## HgZnCuBS₄ in I4̄, tetragonal
r2SCAN0 results
theoretical band gap: 2.8 eV

## KNpVCl6 in P-31c
r2SCAN+U results
total magnetic moment per atom: 0.8 μ_B/atom

## Ba3GaO4F in I4/mcm
r²SCAN results
Ba RMS displacement per axis at 0 K: 0.039 Å
Ga RMS displacement per axis at 0 K: 0.038 Å
O RMS displacement per axis at 0 K: 0.068 Å
F RMS displacement per axis at 0 K: 0.069 Å

## WIn₆O₁₂ in R3̄, rhombohedral, Oᵢ, at the allowed chemical potentials that minimize its formation energy
r2SCAN with HSE06 band edges results
defect formation energy E^f for a mid-gap Fermi level: 2.68 eV

## MnHgCs₂Cl₆ in Fm3̄m, cubic
r2SCAN+U+rVV10 results
m*_DOS (electrons): 0.31 m0
electron effective density of states (Nc) at room temperature: 4.3e+18 cm⁻³
gap to the next-higher conduction band in the same spin channel: 1.41 eV
m_h: 0.59 m0
density of states effective mass of holes: 1.4 m0
N_V (300 K): 4e+19 cm⁻³

## C₄H₈AgNO₃S₂ in P2₁/c, monoclinic
r2SCAN+rVV10 results
mean Bader effective charge Q_B of Ag: 0.48 e
mean Bader effective charge Q_B of C: -0.10 e
mean Bader effective charge Q_B of O: -0.58 e
mean Bader effective charge Q_B of N: 0.87 e
mean Bader effective charge Q_B of H: 0.09 e
mean Bader effective charge Q_B of S: 0.06 e

## Y4Ni2Zn3 in P2/m
r²SCAN results
nearest-neighbour Ni–Ni distance: 2.38 Å
shortest Y–Ni bond length: 2.66 Å
shortest Ni–Zn bond length: 2.72 Å

## Bi₄As₂S₃ in P3̄m1, trigonal
r2SCAN+rVV10 and r2SCAN results
electron polaron binding energy E_p: 9.3 meV
electron polaron effective mass: 0.15 m0
mean longitudinal optical phonon energy: 19 meV